CaI2 (space group Pnnm) | PBEsol | unit-cell volume (6 atoms): 238.6 Å³ | volume per atom: 39.77 Å³
tetragonal lanthanum titanium gallium oxide La$_2$TiGaO$_6$ (space group P4/mmm) | MACE-MPA-0 (machine-learned potential) | unit-cell volume: 121.6 Å³ | number of atoms in the cell: 10 | volume per atom: 12.16 Å³
rhombohedral cesium thallium bismuth fluoride CsTl$_2$BiF$_6$ (space group R3) | LDA | unit-cell volume (hexagonal axes, 30 atoms): 620.5 Å³
AlBr2Cl (space group Amm2) | r2SCAN+rVV10 | unit-cell volume: 430.1 Å³ | number of atoms in the cell: 16
MgBr2 (space group R-3m) | r2SCAN+D3(BJ) | unit-cell volume (hexagonal axes): 237.7 Å³ | number of atoms in the cell: 9
orthorhombic lutetium scandate (LuScO$_3$) (space group Pnma) | r2SCAN+rVV10 | unit-cell volume (20 atoms): 235.9 Å³
orthorhombic Ba-Au-Ga compound Ba$_2$Au$_3$Ga (space group Pmm2) | PET-OMat-S (machine-learned potential) | unit-cell volume (Z = 1): 174.8 Å³
CaCeV2O8 (space group I-4m2) | r2SCAN+rVV10 | unit-cell volume (Z = 2): 325.7 Å³
monoclinic gallium aluminum telluride GaAlTe$_2$ (space group Cm) | r2SCAN+rVV10 | unit-cell volume: 743.8 Å³ | number of formula units Z: 6
orthorhombic rhenium nickel boride ReNiB (space group Pnma) | r2SCAN | unit-cell volume (12 atoms): 119.4 Å³ | volume per atom: 9.950 Å³
Ag2AlGaAs2I2 (space group C2) | PBEsol | unit-cell volume: 450.3 Å³ | number of atoms in the cell: 16
monoclinic zinc cadmium oxide ZnCdO$_2$ (space group Cm) | PBE | unit-cell volume: 233.1 Å³ | number of formula units Z: 4
monoclinic Pb$_5$S$_4$Se (space group C2/m) | PBE | unit-cell volume: 553.5 Å³ | number of formula units Z: 2
tetragonal magnesium mercury telluride Mg$_3$HgTe$_4$ (space group I-42m) | r2SCAN+rVV10 | unit-cell volume: 538.9 Å³ | number of formula units Z: 2
3R-LaCuO$_2$ | PBEsol | unit-cell volume (hexagonal axes): 212.3 Å³ | number of formula units Z: 3 | volume per atom: 17.69 Å³
Ba4Mg4Cu3Ag (space group I4mm) | PET-MAD-S 1.6 (machine-learned potential) | unit-cell volume: 723.0 Å³ | number of formula units Z: 2 | volume per atom: 30.12 Å³